Simulation summary

Calculations on Sr2ZnSi2O7 [P-421m] (at 600 K) with DFT (r2SCAN) yield a median free path (heat carriers) of 14 nm, a median speed (heat carriers) of 3.1 km/s and a median lifetime (heat carriers) of 4.7 ps. With r2SCAN+rVV10, we obtain for orthorhombic FeAlH3 [Cmcm, orthorhombic] a hole density of states mass of 1.6 m_e, an effective density of valence states at 300 K of 5.2e+19 per cm³ and a distance to the next valence band of 1.11 eV. With r2SCAN+rVV10, we obtain for monoclinic C12H15ClFN [P21, monoclinic] an electron density of states mass of 3.4 m_e, an effective density of conduction states at 300 K of 1.6e+20 per cm³, a distance to the next conduction band of 0.26 eV, a hole mass of 5.8 m_e, a hole density of states mass of 5.0 m_e and an effective density of valence states at 300 K of 2.8e+20 per cm³. Calculations on monoclinic Pb3ZnSeTe3 [Cm, monoclinic] (in the Cd3ZnSeTe3 lattice) with DFT (PBEsol) yield a mean distance to the nearest neighbour of 2.742 Å and a mean distance from the Pb site to its 4 nearest neighbours of 3.044 Å. Calculations on orthorhombic CaCuO3(101) [Pnma, orthorhombic] with DFT (r2SCAN) yield a surface energy of 0.88 J/m². With DFT (PBEsol), we obtain for CrB-type NbB [Cmcm] a density of states within about 0.4 eV of the Fermi level of 0.241 states/eV per atom. With DFT (r2SCAN), we obtain for tetragonal Li6MnS4 [P42/nmc, tetragonal] an energy above hull of 11 meV/atom, a cohesive energy of 3.66 eV/atom and a density of 2.01 g/cm³. Calculations on rhombohedral Er2Rh3Si [R-3m, rhombohedral] with DFT (r2SCAN) yield a resistivity rise at 300 K of 0.36 % per K, a resistivity at 77 K of 4.3 μΩ cm, a resistivity of 8nm wire along best of three axes at 300 K of 21 μΩ cm, a current weighted mean free path at 300 K of 6.4 nm, a Drude lifetime at 300 K of 9.5 fs and an electronic thermal conductivity by Wiedemann Franz at 300 K of 29 W/(m K). With DFT (r2SCAN), we obtain for tetragonal Ca2Ir4AlGe3 [P-4m2, tetragonal] an absorption of a small sphere in water (400 to 700 nm) of 18 μm²/μm³ and an absorption of a small sphere in water (700 to 1350 nm) of 5.8 μm²/μm³. Calculations on huntite-type TbAl3(BO3)4 with DFT (r2SCAN) yield an elastic constant (C11) of 417 GPa, an elastic constant (C12) of 215 GPa, an elastic constant (C13) of 101 GPa, an elastic constant (C33) of 275 GPa, an elastic constant (C44) of 75.5 GPa and an elastic constant (C14) of 25.8 GPa. Calculations on tetragonal SrCrO4 [I41/amd, tetragonal] with DFT (r2SCAN) yield a lowest optical phonon at the zone centre (negative if imaginary) of 55.87 cm⁻¹, a mean lattice thermal conductivity at 300 K of 4.391 W/(m K), a lattice thermal conductivity across the c axis at 300 K of 3.498 W/(m K), a lattice thermal conductivity along the c axis at 300 K of 6.178 W/(m K) and a mean lattice thermal conductivity at 300 K with a single isotope of each element of 4.399 W/(m K). Calculations on ZrSe2 [P63mc] with DFT (r2SCAN) (remark: signs depend on the cell's orientation) yield a second-harmonic coefficient (d33) of -29.6 pm/V and a second-harmonic coefficient (d31) of 2.71 pm/V.